Calculated properties

Calculations on a hole in MgO under strains of −1% and +1% with VASP (tuned hybrid, single points) yield a polaron hopping barrier of 0.180 eV and an optical trap depth of 1.79 eV.